Calculations on Mn₆O₇F₅ (space group #1) with r2SCAN+U yield an average electron effective mass of 13.00 m_e.
With HSE06, we obtain for HfBaSb₂O₈ (space group #12) ((001) biaxial strain, ε = +1.5%) an average electron effective mass of 0.48 m_e.
Calculations on ordered Ba₀.₇₅Ca₀.₂₅Te (space group #65) with HLE17 (remark: doubtful) yield an average electron effective mass of 0.48 m_e.
With PBEsol, we obtain for silver aluminum zirconium selenide (AgAlZrSe₄) (space group #82) an average electron effective mass of 0.73 m_e.
With r2SCAN+rVV10, we obtain for potassium calcium uranium sulfide (K₃Ca₂US₆) (space group #12) an average electron effective mass of 8.10 m_e.
With r2SCAN+rVV10, we obtain for CsScCl2F2 (space group P4/mmm) an average electron effective mass of 2.70 m_e.
Calculations on LiLa2NbO6 (space group P21/c) (+1% uniaxial strain along [001]) with r2SCAN yield an average electron effective mass of 2.15 m_e.
With r2SCAN, we obtain for strontium selenite (space group #14) an average electron effective mass of 1.30 m_e.